First-principles data

Ba2N2Zn (space group I4/mmm) by r²SCAN → unit-cell volume 225.1 Å³, number of atoms in the cell 10
Ca2MoO4 (space group Pbca) by r²SCAN → unit-cell volume (28 atoms) 366.2 Å³, volume per atom 13.08 Å³
Ge2Te5Zn3 (space group Cm) by r²SCAN+rVV10 → unit-cell volume 570.6 Å³, number of formula units Z 2
HfS2Te4Zr2 (space group Cm) by rVV10 → unit-cell volume 521.4 Å³, number of formula units Z 2
rubidium fluoroborate (space group F-43m) by r²SCAN → unit-cell volume 397.2 Å³, number of formula units Z 4
Ca7O32TlW8 (space group P-4) by r²SCAN+U+rVV10 → unit-cell volume 620.2 Å³, number of formula units Z 1
AlPt9 (space group P-1) by r²SCAN → unit-cell volume 151.1 Å³, number of formula units Z 1, volume per atom 15.11 Å³
In3PAsBi (space group Pm) by PW91 → unit-cell volume (12 atoms) 383.8 Å³, volume per atom 31.99 Å³
Ge2MoSi2Ti (space group C2) by r²SCAN → unit-cell volume (12 atoms) 175.3 Å³, volume per atom 14.60 Å³
O10Sn3Ti2 (space group Cmmm) by MACE-MPA-0 (machine-learned potential) → unit-cell volume (60 atoms) 707.6 Å³
CaRhIrSn2 (space group P4/nmm) by r²SCAN → unit-cell volume (10 atoms) 214.5 Å³
PSc4Se3 (space group I4/mmm) by HSE12s+SOC → unit-cell volume 316.1 Å³, number of atoms in the cell 16, volume per atom 19.75 Å³
CdHfO6Sc2 (space group P-6m2) by vdW-DF3-opt1 → unit-cell volume 131.9 Å³, number of atoms in the cell 10
Fe3Ni2Pd2 (space group P-1) by r²SCAN → unit-cell volume 88.07 Å³, number of atoms in the cell 7, volume per atom 12.58 Å³
AlBN2 (space group Amm2) by LDA → unit-cell volume (Z = 6) 244.9 Å³
GaHfInTi (space group P4mm) by HSE12s+SOC → unit-cell volume (4 atoms) 74.22 Å³, volume per atom 18.56 Å³